Computed values

r2SCAN gives cubic Pt3Rh (space group Pm-3m, cubic) (pressure: 6 GPa) a density of states N(E) averaged over approximately EF ± 0.2 eV of 1.692 states/eV per atom and an avg. Fermi velocity vF of 3.286 10⁵ m/s.
r2SCAN gives Ta3B4 (space group Immm) (-1.5% uniaxial strain along [001]) a density of states N(E) averaged over approximately EF ± 0.2 eV of 0.252 states/eV per atom, an E(ε) − E(0) of 4.067 meV/atom and a σ_uniaxial (tensile > 0) of -8.300 GPa.